| crystal | space group | case | method | remark | result |
|---|---|---|---|---|---|
| Mn4GeSe2 | C2/m, monoclinic | - | r²SCAN | - | calculated bandgap 0.9 eV |
| La6AsP4 | Cmcm, orthorhombic | - | r2SCAN+rVV10 | - | average Bader charge of La 1.51 e; average Bader charge of As -1.81 e; average Bader charge of P -1.81 e |
| CaEu(CN2)Br2 | Cm | - | r²SCAN | - | μ_0M_s 0.55 T |
| GaRhFeZr | F-43m, cubic | - | PBEsol | - | volume 14 A^3/atom |
| BaZn3V2O10H2 | R-3m, rhombohedral | manganese replacing zinc (Mn(Zn)) | r2SCAN with HSE06 band edges | further charges may be stable; By its imaginary polar vibration the perfect crystal would distort at 0 K, and these numbers are for the undistorted form | (+/2+) charge transition level above the VBM 1.88 eV; (+/2+) charge transition level below the CBM 2.78 eV; (0/+) charge transition level above the VBM 2.66 eV; donor ionization energy (0/+) 1.99 eV |
| AuSrSi3 | I4mm, tetragonal | - | PBE+D3 | - | formation energy per atom -0.4 eV atom⁻¹ |
| Cu3Hf2Sc3 | Immm, orthorhombic | - | r²SCAN | - | bare Drude plasma energy 3.46 eV; minimum unscreened ħω_p over polarizations 2.83 eV; lowest plasmon excitation energy 14.45 eV; negative of the ratio of the real to the imaginary part of the permittivity at 633 nm 0.19; opaque-surface solar absorptance α_sol 42 %; visible light transmittance of a 10 nm film 33 % |
| PdFe2Sc6 | Immm, orthorhombic | - | r²SCAN | - | DOS at EF 0.92 per eV per atom |
| Cs2HfB2O6 | R-3m, rhombohedral | - | r2SCAN+rVV10 | - | volume 15 A^3/atom |
| ZrB8 | Cm, monoclinic | - | r²SCAN | - | formation energy per atom -0.3 eV atom⁻¹ |
| ordered Mg0.25Zn0.75S | P-43m, cubic | magnesium monovacancy (V(Mg)) | r2SCAN with HSE06 band edges | further charges may be stable | zero-phonon energy for electron capture at a centre of charge -1 1.97 eV; reorganisation energy λ for electron capture by a centre of charge -1 0.54 eV; mean phonon energy ħω for electron capture at q = -1 25 meV; lower bound to the Huang-Rhys S factor for electron capture at a centre in charge state -1 21.6; classical energy barrier to non-radiative electron capture by the defect in charge state -1 0.96 eV; PL band maximum ħω_max for radiative capture of a CBM electron in charge state -1 1.43 eV |
| amorphous As13Te31Se56 (at.%) | - | - | r²SCAN | a learned potential made the glass | static k value 19.5 |
| Pb3(BO3)2 | C2/m | - | HSE06 | - | calculated bandgap 3.9 eV |
| BeGeAsP | I2_12_12_1, orthorhombic | conduction-band electrons | HSE06 with spin–orbit coupling | - | maximum power factor per unit relaxation time (PF/τ) for Seebeck magnitudes ≥ 100 μV/K at 300 K 5.7 ×10¹⁰ W/(m K² s); maximum power factor per unit relaxation time (PF/τ) for Seebeck magnitudes ≥ 100 μV/K at 600 K 26 ×10¹⁰ W/(m K² s) |
| Al2InN3 | Cmc2_1, orthorhombic | positive charge carriers (holes) | r2SCAN with spin–orbit coupling | - | Seebeck coefficient (1e+18 cm⁻³ doping, 900 K) 850 μV K⁻¹; Seebeck coefficient (1e+19 cm⁻³ doping, 900 K) 652 μV K⁻¹; Seebeck coefficient (1e+20 cm⁻³ doping, 900 K) 454 μV K⁻¹; Seebeck coefficient (1e+21 cm⁻³ doping, 900 K) 261 μV K⁻¹ |
| Zn4RhIrSi2 | P-6m2, hexagonal | - | mBEEF | - | DOS within ~0.2 eV of EF 0.175 states/eV per atom |
| La2EuS4 | I-42d | at 600 K | r²SCAN | - | frequency at 50% cumulative lattice thermal conductivity 36 cm^-1; frequency at 90% cumulative lattice thermal conductivity 96 cm^-1 |
| InAsS | P21/m | holes | r2SCAN with spin–orbit coupling | The undoped crystal's own electrons and holes change the coefficient by 10 μV/K or more up to 10²⁰ per cm³ at 300 K, up to 10²⁰ at 600 K and up to 10²⁰ at 900 K, and the second set's often at heavier doping and lower temperature too. Those values, of which some even have their sign reversed, hang on the overlap, and on giving electrons and holes the same relaxation time. r2SCAN can close a real gap. HSE06 gives these bands no gap | Seebeck coefficient (1e+21 cm⁻³ doping, 300 K) 20 μV K⁻¹ |
| orthorhombic molybdenum digermanide | - | temp. 600 K | r²SCAN | - | cubic anharmonic force as a percentage of the harmonic force at classical thermal displacements 17; percentage contribution of four-phonon processes to the scattering of heat-carrying phonons 10; percentage of lattice thermal conductivity from wave-like tunnelling 4 |
| Pt5CaAs2 | Immm, orthorhombic | - | r²SCAN | - | nearest-neighbour Pt–As distance 2.37 angstrom; nearest-neighbour Ca–As distance 3.15 angstrom |
| KSrSb | F-43m | - | r²SCAN | - | net magnetic moment μ 0.0 μB per atom |
| Ni5Ba6O15 | R32, rhombohedral | (10-11) slab, O termination above BaO, from the bulk band edges | HSE06 | - | CBM depth below vacuum 2.6 eV |
| CrB-type LaGa | Cmcm | - | r²SCAN | - | dω_max/dP 6.5 cm-1/GPa; mode gamma of the highest-energy phonon 1.66; minimum mode Grüneisen parameter for frequencies at or above 50 cm-1 0.2; modulus of volume elasticity 48 GPa |
| Ta4SrO11 | P6_322, hexagonal | - | DD-r2SCANH | - | calculated largest gap near EF 5.806 eV; calculated electronic gap between occupied and empty levels 5.806 eV |
| Pd(111) in contact with Al-terminated LiAlO2(101) (γ-LiAlO2 structure) | - | - | r2SCAN+rVV10 with HSE06 band edges | - | Schottky barrier to the conduction band 3.76 eV |
| KCN6O2 | P-1, triclinic | (010) slab, slab thickness = 12.1 Å | PBEsol | - | CBM depth below vacuum 3.5 eV |
| Mo2Zr4C3P3 | C2/c, monoclinic | - | r²SCAN | - | normalized first moment of the occupied P 3p projected density of states about EF -3.64 eV |
| orthorhombic calcium titanate | Pnma, orthorhombic | oxygen interstitial (O(i)) | r2SCAN with HSE06 band edges | By its imaginary polar vibration the perfect crystal would distort at 0 K, and these numbers are for the undistorted form | E_ZPL (hole capture, initial charge -2) 2.15 eV; reorganisation energy λ for hole capture by a centre of charge -2 1.18 eV; mean energy of the phonons coupled to hole capture by a centre of charge -2 48 meV; lower limit of the Huang-Rhys parameter for hole capture at q = -2 24.5; classical energy barrier for hole capture by multiphonon emission at charge -2 0.20 eV; peak emission energy Eem for hole capture at charge -2 (if radiative) 0.98 eV |
| MgSnO3 | R3c | (01-15) surface | r²SCAN | may be polar | surface formation energy 1.9 J/m² |
| RbSbS2 | P-1, triclinic | conduction-band electrons | r2SCAN with spin–orbit coupling | - | Seebeck coefficient (1e+18 cm⁻³ doping, 900 K) -729 μV K⁻¹; Seebeck coefficient (1e+19 cm⁻³ doping, 900 K) -531 μV K⁻¹; Seebeck coefficient (1e+20 cm⁻³ doping, 900 K) -333 μV K⁻¹; Seebeck coefficient (1e+21 cm⁻³ doping, 900 K) -138 μV K⁻¹ |
| Ca8SrAs6 | R-3, rhombohedral | temp. 600 K | r2SCAN+rVV10 | - | Λ_median of heat-carrying phonons 12 nm; median group velocity vg of the heat carriers 2.9 km s⁻¹; median heat-carrier lifetime 3.2 ps |
| amorphous (SiO2)0.594(La2O3)0.143(BaO)0.263 | - | - | r2SCAN+rVV10 | a learned potential made the glass | density 4.26 g/cc |